DFT results

We ran r2SCAN+rVV10 on Cd substituting for Ge (site 2 of 2) in 4H-Ge (P63/mmc) (1 in 72) (remark: doubtful) and found that its substitution energy is 1.3 eV.
We ran PET-OMat-S (machine-learned potential) on Sn substituting for La in Ba2LaTaO6 (R-3) (1 in 4) and found that its substitution energy is 5.7 eV.
We ran DFT-LDA on Ga substituting for Sn (site 2 of 4) in Sn2GeSi2 (P1) (1 in 12) (remark: doubtful: it includes the strain energy of another functional's geometry) and found that its substitution energy is -0.1 eV.
We ran SG4 on arsenic replacing antimony (site 2 of 3) in PdRh3Ba2Sb4 (No. 21) (1/12 substitution) (remark: doubtful: it includes the strain energy of another functional's geometry) and found that its substitution energy is 0.1 eV.
When iron replacing vanadium in L10 RhV (1/16 substitution) is calculated with GGA-PBEsol, the substitution energy is 0.4 eV.
We ran vdW-DF-cx on bismuth replacing selenium (site 2 of 3) in HfSe3 (No. 11) (1/24 substitution) (remark: doubtful: it includes the strain energy of another functional's geometry) and found that its substitution energy is 0.8 eV.